Calculated properties

Q: What does PBE give for cubic CeS in Fm-3m?
A: The unit cell volume (8 atoms) is 185.0 Å³ and the volume per atom is 23.12 Å³.

Task: estimate the B3LYP result for alpha-B<sub>4</sub>Na<sub>2</sub>O<sub>7</sub> in P-1.
Answer: unit cell volume 611.0 Å³ and number of formula units Z 4

Task: estimate the LDA result for cubic Co<sub>3</sub>NiSi<sub>8</sub> in Pm-3m.
Answer: unit cell volume 147.5 Å³ and number of formula units Z 1

Task: estimate the BEEF-vdW result for galena (PbS).
Answer: unit cell volume 222.5 Å³ and number of formula units Z 4